{"formula": "Ga3AuSc2", "sg": "P3m1", "xc": "HSE06", "density of states N(E) averaged over approximately EF ± 0.2 eV [states/eV per atom]": 0.173}
{"formula": "BaIr4In6", "case": "(001) film, about 10 Å thick (on the ordered crystal's own axes), with Al for the outermost In", "xc": "mBEEF", "density of states N(E) averaged over approximately EF ± 0.2 eV [states/eV per atom]": 0.656}
{"formula": "NbWCN", "sg": "Pmma", "xc": "AM05", "density of states N(E) averaged over approximately EF ± 0.2 eV [states/eV per atom]": 0.242}
{"formula": "SnCo7", "sg": "Fm-3m", "xc": "PBEsol", "density of states N(E) averaged over approximately EF ± 0.2 eV [states/eV per atom]": 1.308, "spin polarization near the Fermi level [%]": -67.17, "maximum local spin moment [μB]": 1.677, "magnetocrystalline anisotropy energy (MAE, easy axis positive) [meV atom⁻¹]": 0.000, "uniaxial magnetocrystalline anisotropy constant Ku (positive for easy axis) [MJ/m³]": 0.000, "M_orb for the most magnetic atomic species [μB]": 0.073}
{"formula": "Sc4ZrAg", "sg": "P4/mmm", "case": "+1.6% biaxial strain in the (001) plane", "xc": "mBEEF", "density of states N(E) averaged over approximately EF ± 0.2 eV [states/eV per atom]": 1.330}
{"formula": "Ni2PdFe2Mn", "case": "(110) surface slab, around 7 Å in thickness", "xc": "HSE06", "density of states N(E) averaged over approximately EF ± 0.2 eV [states/eV per atom]": 0.256, "spin polarization near the Fermi level [%]": -14.25, "maximum local spin moment [μB]": 4.372}
{"formula": "VNbTa2N4", "sg": "P4mm", "xc": "r²SCAN+rVV10", "remark": "not the ground state; doubtful", "density of states N(E) averaged over approximately EF ± 0.2 eV [states/eV per atom]": 0.539}
{"formula": "2H-NbTe2", "sg": "P63/mmc", "case": "sheet, 2 layers", "xc": "r²SCAN+D3(BJ)", "density of states N(E) averaged over approximately EF ± 0.2 eV [states/eV per atom]": 0.950}